DFT results

formula & symmetry & theory & result \\
\hline
Y2Ni4Ge3P & P4mm & DFT-r2SCAN & 4d-projected local density of states at the Fermi level per eV per yttrium atom 0.58; 3d-projected local density of states at the Fermi level per eV per nickel atom 0.65; 4s-projected local density of states at the Fermi level per eV per germanium atom 0.037; 4p-projected local density of states at the Fermi level per eV per germanium atom 0.30; 3p-projected local density of states at the Fermi level per eV per phosphorus atom 0.19 \\
NbWRh6 & P-6m2 & DFT-r2SCAN & 4d-projected local density of states at the Fermi level per eV per niobium atom 0.22; 5d-projected local density of states at the Fermi level per eV per tungsten atom 0.31; 4d-projected local density of states at the Fermi level per eV per rhodium atom 0.66 \\
CaMg$_5$Rh$_2$ & Immm, no. 71 & DFT-r2SCAN & 3d-projected local density of states at the Fermi level per eV per calcium atom 0.38; 4d-projected local density of states at the Fermi level per eV per rhodium atom 0.36 \\
Sr$_5$Ge$_3$ & I4/mcm, no. 140 & DFT-r2SCAN & 4d-projected local density of states at the Fermi level per eV per strontium atom 0.19; 4s-projected local density of states at the Fermi level per eV per germanium atom 0.006; 4p-projected local density of states at the Fermi level per eV per germanium atom 0.27 \\
Zr2Pd3Al & P63/mmc & DFT-r2SCAN & 4d-projected local density of states at the Fermi level per eV per zirconium atom 1.09; 4d-projected local density of states at the Fermi level per eV per palladium atom 0.24; 3p-projected local density of states at the Fermi level per eV per aluminum atom 0.37 \\
CaHfBi2 & R3m & r²SCAN+rVV10 & 3d-projected local density of states at the Fermi level per eV per calcium atom 0.16; 5d-projected local density of states at the Fermi level per eV per hafnium atom 0.47; 6s-projected local density of states at the Fermi level per eV per bismuth atom 0.002; 6p-projected local density of states at the Fermi level per eV per bismuth atom 0.15 \\
ErPt & Pnma, no. 62 & DFT-r2SCAN & 5d-projected local density of states at the Fermi level per eV per erbium atom 0.64; 5d-projected local density of states at the Fermi level per eV per platinum atom 0.11 \\
Mn$_2$CrAl & Fm$\bar{3}$m, no. 225 & DFT-r2SCAN & 3d-projected local density of states at the Fermi level per eV per manganese atom 0.49; 3d-projected local density of states at the Fermi level per eV per chromium atom 1.09; 3p-projected local density of states at the Fermi level per eV per aluminum atom 0.32 \\
TiNb$_4$Te$_8$ & P6$_3$/mmc, no. 194 & r²SCAN+rVV10 & 3d-projected local density of states at the Fermi level per eV per titanium atom 0.65; 4d-projected local density of states at the Fermi level per eV per niobium atom 0.71; 5s-projected local density of states at the Fermi level per eV per tellurium atom 0.008; 5p-projected local density of states at the Fermi level per eV per tellurium atom 0.10 \\
RuTa4S8 & P63/mmc & DFT-r2SCAN & 4d-projected local density of states at the Fermi level per eV per ruthenium atom 0.38; 5d-projected local density of states at the Fermi level per eV per tantalum atom 0.37; 3p-projected local density of states at the Fermi level per eV per sulfur atom 0.071 \\
La$_2$MgIr$_4$Sb$_3$ & P$\bar{4}$m2, no. 115 & DFT-r2SCAN & 5d-projected local density of states at the Fermi level per eV per lanthanum atom 0.57; 4f-projected local density of states at the Fermi level per eV per lanthanum atom 0.092; 5d-projected local density of states at the Fermi level per eV per iridium atom 0.32; 5s-projected local density of states at the Fermi level per eV per antimony atom 0.030; 5p-projected local density of states at the Fermi level per eV per antimony atom 0.22 \\
Ca$_3$CoIn$_3$Sn$_2$ & P$\bar{6}$2m, no. 189 & DFT-r2SCAN & 3d-projected local density of states at the Fermi level per eV per calcium atom 0.14; 3d-projected local density of states at the Fermi level per eV per cobalt atom 0.60; 5s-projected local density of states at the Fermi level per eV per indium atom 0.021; 5p-projected local density of states at the Fermi level per eV per indium atom 0.11; 5s-projected local density of states at the Fermi level per eV per tin atom 0.005; 5p-projected local density of states at the Fermi level per eV per tin atom 0.30 \\
Li$_2$PdAl & F$\bar{4}$3m, no. 216 & DFT-r2SCAN & 4d-projected local density of states at the Fermi level per eV per palladium atom 0.22; 3p-projected local density of states at the Fermi level per eV per aluminum atom 0.83 \\
CoNi$_2$Pd & R3m, no. 160 & DFT-r2SCAN & 3d-projected local density of states at the Fermi level per eV per cobalt atom 0.85; 3d-projected local density of states at the Fermi level per eV per nickel atom 1.10; 4d-projected local density of states at the Fermi level per eV per palladium atom 0.60 \\
CaPd$_3$Si$_2$ & C2/m, no. 12 & DFT-r2SCAN & 3d-projected local density of states at the Fermi level per eV per calcium atom 0.32; 4d-projected local density of states at the Fermi level per eV per palladium atom 0.25; 3p-projected local density of states at the Fermi level per eV per silicon atom 0.49 \\
VCoRuRh & Pmmm & DFT-r2SCAN & 3d-projected local density of states at the Fermi level per eV per vanadium atom 0.63; 3d-projected local density of states at the Fermi level per eV per cobalt atom 0.71; 4d-projected local density of states at the Fermi level per eV per ruthenium atom 0.87; 4d-projected local density of states at the Fermi level per eV per rhodium atom 0.47 \\
Zr$_2$CoSi & Amm2, no. 38 & DFT-r2SCAN & 4d-projected local density of states at the Fermi level per eV per zirconium atom 0.84; 3d-projected local density of states at the Fermi level per eV per cobalt atom 0.57; 3p-projected local density of states at the Fermi level per eV per silicon atom 0.16 \\
FeRh$_2$Cu & P4/mmm, no. 123 & DFT-r2SCAN & 3d-projected local density of states at the Fermi level per eV per iron atom 0.30; 4d-projected local density of states at the Fermi level per eV per rhodium atom 0.87; 3d-projected local density of states at the Fermi level per eV per copper atom 0.50 \\
Ni6Cu5Zn & Immm & DFT-r2SCAN & 3d-projected local density of states at the Fermi level per eV per nickel atom 1.09; 3d-projected local density of states at the Fermi level per eV per copper atom 0.27; 3d-projected local density of states at the Fermi level per eV per zinc atom 0.016 \\
Cu5Au2Si & I4/mmm & DFT-r2SCAN & 3d-projected local density of states at the Fermi level per eV per copper atom 0.10; 5d-projected local density of states at the Fermi level per eV per gold atom 0.090; 3p-projected local density of states at the Fermi level per eV per silicon atom 0.48 \\
Er$_2$Ni$_{21}$B$_6$ & Fm$\bar{3}$m, no. 225 & DFT-r2SCAN & 5d-projected local density of states at the Fermi level per eV per erbium atom 0.20; 3d-projected local density of states at the Fermi level per eV per nickel atom 0.57; 2p-projected local density of states at the Fermi level per eV per boron atom 0.19 \\
Y$_5$Zn$_4$Al & P4/mmm, no. 123 & DFT-r2SCAN & 4d-projected local density of states at the Fermi level per eV per yttrium atom 1.20; 3d-projected local density of states at the Fermi level per eV per zinc atom 0.022; 3p-projected local density of states at the Fermi level per eV per aluminum atom 0.24 \\
Y2Ti2Si2C & I4/mmm & DFT-r2SCAN & 4d-projected local density of states at the Fermi level per eV per yttrium atom 0.43; 3d-projected local density of states at the Fermi level per eV per titanium atom 0.96; 3p-projected local density of states at the Fermi level per eV per silicon atom 0.091; 2p-projected local density of states at the Fermi level per eV per carbon atom 0.075 \\
SrZrTaIr$_2$ & I$\bar{4}$m2, no. 119 & DFT-r2SCAN & 4d-projected local density of states at the Fermi level per eV per strontium atom 0.38; 4d-projected local density of states at the Fermi level per eV per zirconium atom 0.68; 5d-projected local density of states at the Fermi level per eV per tantalum atom 0.91; 5d-projected local density of states at the Fermi level per eV per iridium atom 0.21 \\